Simulation summary

DFT (r2SCAN) gives ZrTi2Co in Cmcm a stiffness matrix element C11 of 166 GPa, a stiffness matrix element C12 of 110 GPa, a stiffness matrix element C13 of 92.4 GPa, a stiffness matrix element C22 of 224 GPa, a stiffness matrix element C23 of 79.8 GPa and a stiffness matrix element C33 of 186 GPa.
r2SCAN+U predicts that Sr2CoTeO6 in P21/c has a stiffness matrix element C46 of -1.2 GPa.
DFT (r2SCAN) gives CrB-type NbB in Cmcm a stiffness matrix element C11 of 500 GPa, a stiffness matrix element C12 of 140 GPa, a stiffness matrix element C13 of 168 GPa, a stiffness matrix element C22 of 543 GPa, a stiffness matrix element C23 of 123 GPa and a stiffness matrix element C33 of 552 GPa.
DFT (r2SCAN) predicts that ScInS2 in R3m has a stiffness matrix element C11 of 90.4 GPa, a stiffness matrix element C12 of 26.3 GPa, a stiffness matrix element C13 of 18.9 GPa, a stiffness matrix element C33 of 90.4 GPa, a stiffness matrix element C44 of 16.3 GPa and a stiffness matrix element C14 of -1.4 GPa.
r2SCAN+U predicts that Ba2Co(OH)6 in P21/c has a stiffness matrix element C44 of 28.9 GPa, a stiffness matrix element C55 of 33.0 GPa, a stiffness matrix element C66 of 24.9 GPa, a stiffness matrix element C15 of -3.2 GPa, a stiffness matrix element C25 of -5.4 GPa and a stiffness matrix element C35 of 4.0 GPa.
DFT (r2SCAN) gives ordered ScTe0.5Se0.5 in P63/mmc a stiffness matrix element C11 of 117 GPa, a stiffness matrix element C12 of 55.3 GPa, a stiffness matrix element C13 of 59.0 GPa, a stiffness matrix element C33 of 133 GPa and a stiffness matrix element C44 of 67.3 GPa.
DFT (r2SCAN) gives Cu2Au6In in C2/m a stiffness matrix element C46 of 2.5 GPa.
DFT (r2SCAN) predicts that Ho2Cu2O5 in Pna21 has a stiffness matrix element C44 of 51.0 GPa, a stiffness matrix element C55 of 73.4 GPa and a stiffness matrix element C66 of 35.0 GPa.